{"compound": "CdHCl3", "space_group": "#11", "method": "r2SCAN+rVV10", "volume of the unit cell [Å³]": 218.7, "number of formula units Z": 2, "volume per atom [Å³]": 21.87}